Compound & Space group & Method & Remark & Result \\
\hline
tetragonal WAl & P4/nmm & SOGGA & - & unit-cell volume (Z = 2) 60.65 Å³ \\
tetragonal Li$_{4}$TeO$_{5}$ & I4/m & r2SCAN & - & cell volume (Z = 2) 183.8 Å³; volume per atom 9.190 Å³ \\
cubic Ba$_{2}$LuFeO$_{6}$ & Fm$\bar{3}$m & PBEsol & not the ground state & unit cell volume (40 atoms) 524.0 Å³; volume per atom 13.10 Å³ \\
AlGa3Sb3As & Amm2 & r²SCAN+rVV10 & - & unit-cell volume 434.8 Å³; number of formula units Z 2 \\